Task: estimate the r²SCAN result for Rb$_{2}$GeCl$_{2}$F$_{4}$ [C2/m, #12].
Answer: Ge quadrupolar coupling magnitude 33.0 MHz, position of the highest-frequency peak in the germanium NQR spectrum 5.49 MHz, V$_{zz}$(Cl) 16.2 ×10²¹ V/m², η$_{Q}$(Cl) 0.04, Cl quadrupolar coupling magnitude 32.1 MHz and position of the highest-frequency peak in the chlorine NQR spectrum 16.1 MHz

Q: What does r²SCAN give for α-FASI [Amm2, #38]?
A: The N quadrupolar coupling magnitude is 3.25 MHz and the position of the highest-frequency peak in the nitrogen NQR spectrum is 2.62 MHz.

Task: estimate the r²SCAN+U result for NaCaPuBr$_{6}$ [P-31c, #163].
Answer: Ca quadrupolar coupling magnitude 0.360 MHz, position of the highest-frequency peak in the calcium NQR spectrum 0.077 MHz, V$_{zz}$(Br) -10.5 ×10²¹ V/m², η$_{Q}$(Br) 0.48, Br quadrupolar coupling magnitude 78.2 MHz and position of the highest-frequency peak in the bromine NQR spectrum 40.6 MHz

Q: What does r²SCAN+rVV10 give for Rb$_{3}$Ca$_{2}$MgCl$_{9}$ [P-3m1, #164]?
A: The Mg quadrupolar coupling magnitude is 0.199 MHz and the position of the highest-frequency peak in the magnesium NQR spectrum is 0.060 MHz.

Task: estimate the r²SCAN+U result for KLiCeI$_{5}$ [C2/c, #15].
Answer: Li quadrupolar coupling magnitude 0.016 MHz and position of the highest-frequency peak in the lithium NQR spectrum 0.009 MHz

Q: What does r²SCAN give for VMoNi$_{6}$ [Pmm2, #25]?
A: The Mo quadrupolar coupling magnitude is 1.50 MHz and the position of the highest-frequency peak in the molybdenum NQR spectrum is 0.413 MHz.

Q: What does r²SCAN give for BaCa(CO3)2 [P21/m]?
A: The Ca quadrupolar coupling magnitude is 0.982 MHz and the position of the highest-frequency peak in the calcium NQR spectrum is 0.208 MHz.

Q: What does r²SCAN give for PtGaAl$_{4}$ [I4$_{1}$/amd, #141]?
A: The Al quadrupolar coupling magnitude is 7.86 MHz and the position of the highest-frequency peak in the aluminum NQR spectrum is 2.15 MHz.

Q: What does r²SCAN+rVV10 give for Rb$_{2}$MnHf$_{2}$Se$_{6}$ [C2/m, #12]?
A: The Mn quadrupolar coupling magnitude is 2.97 MHz, the position of the highest-frequency peak in the manganese NQR spectrum is 0.886 MHz, the V$_{zz}$(Hf) is -1.94 ×10²¹ V/m², the η$_{Q}$(Hf) is 0.27, the Hf quadrupolar coupling magnitude is 158 MHz and the position of the highest-frequency peak in the hafnium NQR spectrum is 33.6 MHz.

Task: estimate the r²SCAN result for SrHfRh [P4/nmm].
Answer: Hf quadrupolar coupling magnitude 1373 MHz, position of the highest-frequency peak in the hafnium NQR spectrum 294 MHz, V$_{zz}$(Rh) -5.51 ×10²¹ V/m² and η$_{Q}$(Rh) 0.00

Task: estimate the r²SCAN+rVV10 result for CsLaTeBr2 [Cmcm].
Answer: La quadrupolar coupling magnitude 51.0 MHz, position of the highest-frequency peak in the lanthanum NQR spectrum 10.9 MHz, V$_{zz}$(Te) -13.7 ×10²¹ V/m², η$_{Q}$(Te) 0.03, V$_{zz}$(Br) 5.69 ×10²¹ V/m² and η$_{Q}$(Br) 0.16

Task: estimate the r²SCAN+rVV10 result for LaMnInTe$_{3}$ [Cmcm, #63].
Answer: Mn quadrupolar coupling magnitude 14.8 MHz, position of the highest-frequency peak in the manganese NQR spectrum 4.44 MHz, V$_{zz}$(In) -2.46 ×10²¹ V/m², η$_{Q}$(In) 0.01, In quadrupolar coupling magnitude 45.9 MHz and position of the highest-frequency peak in the indium NQR spectrum 7.65 MHz